First-principles data

S4Y2Zn thiospinel, at 600 K by DFT (r2SCAN) -> cubic forces at classical thermal displacements percent of harmonic 28, four phonon percent of heat carrying phonons scattering 15, tunnelling percent of conductivity 9
Zn2Fe3RhO8 (R-3m), at 300 K by r2SCAN+U -> cubic forces at classical thermal displacements percent of harmonic 16, four phonon percent of heat carrying phonons scattering 5, tunnelling percent of conductivity 2
chalcopyrite As2MgSi (I-42d), at 600 K by DFT (r2SCAN) -> cubic forces at classical thermal displacements percent of harmonic 24, four phonon percent of heat carrying phonons scattering 19, tunnelling percent of conductivity 2
Ge2N3Na (Cmc2_1), at 600 K by DFT (r2SCAN) -> cubic forces at classical thermal displacements percent of harmonic 20, four phonon percent of heat carrying phonons scattering 13, tunnelling percent of conductivity 4
NiPdSi2 (P2_1/m), at 600 K by DFT (r2SCAN) -> cubic forces at classical thermal displacements percent of harmonic 26, four phonon percent of heat carrying phonons scattering 8, tunnelling percent of conductivity 7
α-AlLiO2, at 600 K by DFT (r2SCAN) -> cubic forces at classical thermal displacements percent of harmonic 18, four phonon percent of heat carrying phonons scattering 24, tunnelling percent of conductivity 7
Bi2CaCs2Eu (P-4m2), at 300 K by r2SCAN+rVV10 -> cubic forces at classical thermal displacements percent of harmonic 22, four phonon percent of heat carrying phonons scattering 15, tunnelling percent of conductivity 3
Cd2ZnTe3 (Cc), at 300 K by r2SCAN+rVV10 -> cubic forces at classical thermal displacements percent of harmonic 23, four phonon percent of heat carrying phonons scattering 22, tunnelling percent of conductivity 3